We ran vdW-DF2 on orthorhombic Ni₄CoMn (space group Pmm2) and found that its cell volume is 72.36 Å³ and its number of atoms in the cell is 6.
When tetragonal MoPbBa₂O₆ (space group I4/m) is calculated with CHGNet 0.3.0+D3(BJ) (machine-learned potential), the cell volume (Z = 2) is 325.8 Å³.
We ran DFT (PBEsol) on monoclinic ordered LaRuIrAs₀.₅P₁.₅ (space group C2) and found that its cell volume (20 atoms) is 355.7 Å³.
When trigonal W₂Hf₂SSe₇ (space group P3m1) is calculated with rev-vdW-DF2, the cell volume is 265.0 Å³ and the number of formula units Z is 1.
We ran r2SCAN+rVV10 on C32H20Br4N6NiS4 (space group P-1) and found that its cell volume (67 atoms) is 826.1 Å³.
When rhombohedral GeSc₂Te₄ (space group R3m) is calculated with optB88-vdW, the cell volume (hexagonal axes, 21 atoms) is 630.6 Å³.
We ran MACE-MPA-0 (machine-learned potential) on NiPtAl4 (space group P4/mmm) and found that its cell volume (Z = 1) is 98.30 Å³ and its volume per atom is 16.38 Å³.
We ran DFT (r2SCAN) on orthorhombic Os₂ReW (space group Cmcm) and found that its cell volume is 234.2 Å³ and its number of formula units Z is 4.
We ran DFT (PBEsol) on orthorhombic Sc₃As₂Se (space group Immm) and found that its cell volume (Z = 2) is 237.0 Å³.
When trigonal HgBF₄ (space group P3m1) is calculated with DFT (r2SCAN), the cell volume is 163.1 Å³ and the number of formula units Z is 2.
We ran HSE12s on trigonal In₂PdY₃ (space group P3̄m1) and found that its cell volume (Z = 1) is 151.1 Å³ and its volume per atom is 25.18 Å³.
When Sc2GeCl2 (space group R-3m) is calculated with r2SCAN+D3(BJ), the cell volume (hexagonal axes, 15 atoms) is 334.1 Å³.
We ran r2SCAN+D4 on orthorhombic RbCsC₂N₂ (space group Pmm2) and found that its cell volume is 173.5 Å³, its number of formula units Z is 1 and its volume per atom is 28.91 Å³.
We ran r2SCAN+rVV10 on monoclinic Li₂WO₄·H₂O (space group P2₁) and found that its cell volume (Z = 2) is 237.2 Å³.
When orthorhombic AgFe₃Ba₂O₆ (space group Fmmm) is calculated with PBE+U, the cell volume (Z = 8) is 1508 Å³.
We ran r2SCAN+rVV10 on orthorhombic ZnI₂ (space group Fdd2) and found that its cell volume is 2942 Å³, its number of formula units Z is 24 and its volume per atom is 40.86 Å³.
When monoclinic ZrLaO₂ (space group P2/c) is calculated with DFT (r2SCAN), the cell volume is 1433 Å³ and the number of formula units Z is 20.
We ran DFT (r2SCAN) on monoclinic CaAs₂ (space group P2₁/m) and found that its cell volume is 138.6 Å³ and its number of formula units Z is 2.
We ran DFT (r2SCAN) on monoclinic PuTlO₄ (space group P2₁/c) and found that its cell volume is 400.6 Å³ and its number of formula units Z is 4.
When CuCrAsI (space group R3m) is calculated with CHGNet 0.3.0 (machine-learned potential), the cell volume (hexagonal axes) is 295.1 Å³, the number of atoms in the cell is 12 and the volume per atom is 24.59 Å³.
We ran HISS+SOC on rhombohedral Sr₂RbO₆At (space group R3̄) and found that its cell volume (hexagonal axes, 30 atoms) is 524.4 Å³.
When Ca2IrSiI (space group R3m) is calculated with DFT (r2SCAN), the cell volume (hexagonal axes) is 386.6 Å³, the number of formula units Z is 3 and the volume per atom is 25.77 Å³.
When Na5CaDy3Cl16 (space group P2) is calculated with r2SCAN+rVV10, the cell volume is 689.5 Å³ and the number of atoms in the cell is 25.
We ran r2SCAN+U on triclinic VSr₃O₅ (space group P1) and found that its cell volume is 513.0 Å³ and its number of formula units Z is 4.
We ran r2SCAN+rVV10 on orthorhombic AlLi₆Sb₃ (space group Imm2) and found that its cell volume is 411.4 Å³ and its number of atoms in the cell is 20.
We ran DFT (r2SCAN) on Fe2NiSi2 (space group C2/m) and found that its cell volume (20 atoms) is 216.8 Å³.
When trigonal Tm₂GeTe₃O₁₂ (space group P3) is calculated with r2SCAN+rVV10, the cell volume (Z = 1) is 262.3 Å³ and the volume per atom is 14.57 Å³.
When orthorhombic NiPdGeSi (space group Pmc2₁) is calculated with DFT (PBE), the cell volume is 115.4 Å³ and the number of formula units Z is 2.
We ran DFT (r2SCAN) on rhombohedral Al₂Zn₃S₅Se (space group R3) and found that its cell volume (hexagonal axes) is 699.5 Å³ and its number of atoms in the cell is 33.
We ran GFN1-xTB (tight binding) on rhombohedral ordered AlP₀.₅As₀.₂₅Sb₀.₂₅ (space group R3m) and found that its cell volume (hexagonal axes, 24 atoms) is 532.4 Å³.
When trigonal Mo₃W₂TaC₆ (space group P3m1) is calculated with DFT (PBEsol), the cell volume is 124.9 Å³ and the number of formula units Z is 1.
We ran DFT (r2SCAN) on orthorhombic HfTi₂CN₂ (space group Imm2) and found that its cell volume is 126.1 Å³, its number of formula units Z is 2 and its volume per atom is 10.51 Å³.